{"compound": "HfTa2C2", "space_group": "Immm", "method": "r2SCAN meta-GGA", "unit-cell volume (10 atoms) [Å³]": 136.9}
{"compound": "cubic barium metaplumbate", "space_group": "Pm-3m", "method": "TM", "unit-cell volume [Å³]": 79.94, "number of formula units Z": 1, "volume per atom [Å³]": 15.99}
{"compound": "zincblende magnesium selenide", "method": "MACE-MPA-0 (machine-learned potential)", "unit-cell volume (Z = 4) [Å³]": 216.7}
{"compound": "Sc2Pt4InSi", "space_group": "Amm2", "method": "r2SCAN meta-GGA", "unit-cell volume [Å³]": 274.2, "number of formula units Z": 2, "volume per atom [Å³]": 17.14}
{"compound": "NbReTe4", "space_group": "P-6m2", "method": "rev-vdW-DF2", "unit-cell volume (6 atoms) [Å³]": 155.3, "volume per atom [Å³]": 25.89}
{"compound": "Sr2Co2O5", "space_group": "Ima2", "method": "PBE+U", "unit-cell volume (36 atoms) [Å³]": 488.2}
{"compound": "Ba2Cu2FeF11", "space_group": "P3_2", "method": "r²SCAN+U", "unit-cell volume (Z = 3) [Å³]": 669.6}
{"compound": "IrAs3 (iridium triarsenide)", "space_group": "Im-3", "method": "rev-vdW-DF2", "unit-cell volume (32 atoms) [Å³]": 625.3}
{"compound": "Ag8Ta7TeF48", "space_group": "Amm2", "method": "r2SCAN meta-GGA", "unit-cell volume (Z = 2) [Å³]": 1888}
{"compound": "silicon-III", "method": "DFT-LDA", "unit-cell volume (16 atoms) [Å³]": 284.5, "volume per atom [Å³]": 17.78}
{"compound": "NaAu4In4", "space_group": "I4/m", "method": "r2SCAN meta-GGA", "unit-cell volume (18 atoms) [Å³]": 464.8}
{"compound": "Ru2HfVN4", "space_group": "R3m", "method": "DFT (PBEsol)", "unit-cell volume (hexagonal axes, Z = 3) [Å³]": 239.1, "volume per atom [Å³]": 9.963}
{"compound": "InB3N3P", "space_group": "Imm2", "method": "GFN1-xTB (tight binding)", "remark": "doubtful: it relaxed to a cell whose proportions differ from the given one's by over 8%", "unit-cell volume [Å³]": 262.7, "number of atoms in the cell": 16}
{"compound": "PdNiPb", "space_group": "P4/nmm", "method": "DFT (PBEsol)", "unit-cell volume [Å³]": 101.3, "number of formula units Z": 2, "volume per atom [Å³]": 16.88}
{"compound": "Si6Ge5C", "space_group": "P31m", "method": "PET-MAD-S 1.6 (machine-learned potential)", "unit-cell volume (12 atoms) [Å³]": 227.8, "volume per atom [Å³]": 18.99}
{"compound": "Cd2MnZnTe4", "space_group": "Cm", "method": "DFT (PBE)", "unit-cell volume [Å³]": 534.1, "number of formula units Z": 2}